Computed values

compound, space group, functional, result
KScC₂O₆, R3̄, r2SCAN meta-GGA, volume of the conventional unit cell (hexagonal axes) 383.4 Å³; number of atoms in the cell 30
BaMg₂Pd intermetallic, Cmcm, PET-OMat-S (machine-learned potential), volume of the conventional unit cell 444.5 Å³; number of atoms in the cell 16
magnesium aluminum silicide (Mg₂AlSi), Amm2, GGA-PBEsol, volume of the conventional unit cell (8 atoms) 158.0 Å³
zirconium palladium nitride (Zr₂PdN), R3̄m, GGA-PBEsol, volume of the conventional unit cell (hexagonal axes) 184.3 Å³; number of atoms in the cell 12; volume per atom 15.36 Å³